Calculated properties

Calculations on NdAlSi2 (space group P-3m1) with r2SCAN yield a unit cell volume (8 atoms) of 166.4 Å³.